Simulation summary

compound  symmetry  theory  result
Zr4C2TeSe  P-6m2  DFT-r2SCAN  conventional cell volume (8 atoms) 138.9 Å³
Au2Ni3B2  C2/m  DFT-PBEsol  unit cell volume (14 atoms) 151.5 Å³